Within DFT-LDA, Al₃Ir (space group P6₃/mmc, #194) is found to have a TDDFT absorption depth at 30.4 nm of 28.7 nm, a TDDFT absorption depth at 58.4 nm of 25.0 nm, a reflectivity at 30.4 nm (TDDFT) of 0.55 % and a reflectivity at 58.4 nm (TDDFT) of 8.8 %.
PtMoV (space group P4/mmm, #123) was studied in DFT-LDA, where its TDDFT absorption depth at 30.4 nm equals 7.8 nm, its TDDFT absorption depth at 58.4 nm equals 5.7 nm, its reflectivity at 30.4 nm (TDDFT) equals 2.46 % and its reflectivity at 58.4 nm (TDDFT) equals 22.6 %.
BaCl4 (space group I41/amd) was studied in DFT-LDA, where its TDDFT absorption depth at 30.4 nm equals 114.9 nm, its TDDFT absorption depth at 58.4 nm equals 6.8 nm, its reflectivity at 30.4 nm (TDDFT) equals 0.57 %, its reflectivity at 58.4 nm (TDDFT) equals 19.7 % and its absorption length ratio L_abs(30.4 nm)/L_abs(58.4 nm) equals 16.9.
Nb2CP (space group P63/mmc) was studied in DFT-LDA, where its TDDFT absorption depth at 30.4 nm equals 8.2 nm, its TDDFT absorption depth at 58.4 nm equals 10.0 nm, its reflectivity at 30.4 nm (TDDFT) equals 3.01 % and its reflectivity at 58.4 nm (TDDFT) equals 28.7 %.